DFT results

Compound & Symmetry & Case & Theory & min. optical phonon freq. at Γ (imag. as negative) [cm⁻¹] \\
\hline
tetragonal YPt$_{2}$Cu & P4/mmm & keeping the YPt$_{2}$Pd lattice & HISS & 49.05 \\